First-principles data

Formula; Symmetry; Functional; Remark; Result
MoNi; #11; DFT-r2SCAN; -; "cell volume (Z = 2) 51.52 Å³; volume per atom 12.88 Å³"
As3B4Ge4PSi4; #3; PET-OMat-S (machine-learned potential); -; "unit cell volume 273.4 Å³; number of atoms in the cell 16"
FeHfS2; #162; DFT-HSE06; not the ground state; unit-cell volume (12 atoms) 199.3 Å³
FeSi-type GeRu; -; DFT-PBE; -; "volume of the conventional unit cell 116.8 Å³; number of atoms in the cell 8; volume per atom 14.60 Å³"
In2S2Se; #164; PBE+D3(BJ); doubtful; unit cell volume (Z = 1) 135.3 Å³
Cu2FeSiSe4; Pmn21; DFT-r2SCAN; -; "volume of the conventional unit cell 337.8 Å³; number of formula units Z 2"
NiSe (nickel(II) selenide); #136; PET-OMat-S (machine-learned potential); -; "unit cell volume (8 atoms) 154.2 Å³; volume per atom 19.27 Å³"
Ge2HfRu3SiZr2; #38; MACE-MPA-0 (machine-learned potential); -; "conventional cell volume 293.1 Å³; number of formula units Z 2"
AgK5O2Se; #123; PET-OMat-S+D3(BJ) (machine-learned potential); -; unit cell volume (9 atoms) 253.7 Å³
H2Lu2SSe; #164; DFT-PBEsol; -; "volume of the unit cell 86.17 Å³; number of formula units Z 1"
diamond-cubic germanium; #227; DFT (LDA); -; volume of the unit cell (8 atoms) 182.5 Å³
As2BaCo2; #139; DFT-PBEsol; -; "cell volume V (Z = 2) 189.7 Å³; volume per atom 18.97 Å³"
Be2Ta3; #127; DFT-r2SCAN; -; "cell volume 140.7 Å³; number of atoms in the cell 10"
MnMoTi3; #63; DFT-r2SCAN; -; "unit-cell volume 316.6 Å³; number of formula units Z 4"
Hf3NbO8; #38; SevenNet-0 (machine-learned potential); -; "cell volume 269.3 Å³; number of atoms in the cell 24"
Hf2KO6Sc; #38; MACE-MPA-0 (machine-learned potential); -; unit cell volume (20 atoms) 281.3 Å³